## Cu₂MoCl₆ in #146
HSE06+D3(BJ) results
remark: another spin order may be lower
total spin moment: 2.00 μB per formula unit

## PtAu in #166
DFT (r2SCAN) results
total magnetic moment: 0.00 μB per formula unit

## Mg₂ZnN₂ in #194
DFT (r2SCAN) results
total spin moment per formula unit: 0.00 μB

## Pt₂Zn in #10
DFT (r2SCAN) results
magnetic moment per formula unit: 0.00 μB

## Ca₈Zn₂Ga in #12
DFT (r2SCAN) results
total magnetic moment: 1.0 μB/formula unit

## BaCdOS in Cmcm
hybrid DFT (HSE06) results
total magnetic moment: 0.00 μB per formula unit

## Mn₃Fe₂Co₂ in #69
DFT (r2SCAN) results
remark: another spin order may be lower
total spin moment per formula unit: 20.14 μB

## Ho₂Pd₂Pb in #65
DFT (r2SCAN) results
remark: 4f moments left out
M_tot per f.u.: 0.00 μ_B

## Cr₅Ge₃ in #140
PBE0 results
remark: in its own antiferromagnetic order
magnetic moment: 0.00 μB per formula unit

## LaAgH3 in Pm-3m
BEEF-vdW results
total magnetic moment: 0.67 μB per formula unit

## CuAl₂AsN₄ in #82
r2SCANh results
total magnetic moment per formula unit: 0.00 μB

## ZrTaSb in #139
DFT (r2SCAN) results
magnetic moment: 0.00 μB per formula unit

## Zr₄VWN₆ in #12
hybrid DFT (HSE06) results
remark: not the ground state
total spin moment: 2.60 μB per formula unit

## (SCl2)(POCl3) in P21/m
r2SCAN+D4 results
total spin moment per formula unit: 0.00 μB

## Ta₄CN in #164
DFT (r2SCAN) results
magnetic moment per formula unit: 0.00 μB

## Cu₂SiO₄ in #134
r2SCAN+U+rVV10 results
net moment: 0.00 μB/formula unit

## KCuCrSe3 in P21/m
DFT (r2SCAN) results
total magnetic moment: 2.53 μB/formula unit

## Ti₃BrCl₇ in #1
r2SCAN+U+rVV10 results
magnetic moment: 0.00 μB per formula unit

## spinel cobalt ferrite in #227
DFT (r2SCAN) results
net magnetic moment: 6.81 μB/formula unit

## BaSrZrTiN₄ in #99
DFT (r2SCAN) results
magnetic moment: 0.00 μB/formula unit

## V4ZnSb2 in I4/mcm
r2SCAN+rVV10 results
magnetic moment: 0.00 μB/formula unit

## Mg₃Ni₅Ga₂H₃ in #38
DFT (r2SCAN) results
total magnetic moment per formula unit: 0.00 μB

## K₃NpPu₂O₉ in #8
r2SCAN+U results
magnetic moment per formula unit: 0.00 μB

## MoCrIr6 in P4/mmm
MS0 results
net magnetic moment: 2.03 μB/formula unit